| crystal | space group | case | method | defect formation energy at the valence band maximum (q = +1) [eV] | defect formation energy at the valence band maximum (q = -1) [eV] |
|---|---|---|---|---|---|
| Ba2TiS4 | Pnma | interstitial H, in the growth that favours it most | r2SCAN+rVV10 with HSE06 band edges | -0.23 | 3.69 |